- AgHg2InS4 (I-42m): r2SCAN+rVV10 rms displacement at 298 K (S, c) 0.143 Å, rms displacement at 298 K (S, perpendicular to c) 0.142 Å
- Cs2MnSnTe4 (Fddd): r2SCAN+rVV10 rms displacement at 298 K (Cs, a) 0.195 Å, rms displacement at 298 K (Cs, b) 0.211 Å, rms displacement at 298 K (Cs, c) 0.174 Å, rms displacement at 298 K (Mn, a) 0.136 Å, rms displacement at 298 K (Mn, b) 0.183 Å, rms displacement at 298 K (Mn, c) 0.185 Å